First-principles data

PBEsol, from the optical spectrum predicts that CaCdTl4 intermetallic [Cmmm, No. 65] (wavelength: 300, thickness: 10) has an ω_p,intra of 5.92 eV.

r2SCAN gives Sr4Zr3(CN2)10 [Pc] a volume per atom of 16.8 Å^3/atom.

PBEsol gives ZnCSe3 [R-3c, No. 167] a softest optical mode frequency at q = 0 (negative if unstable) of -53.11 cm^-1.

r2SCAN gives KCuF6 (potassium copper fluoride) [R-3, No. 148] a density of 3.36 g cm⁻³ and a cohesive energy of the solid of 2.88 eV/atom.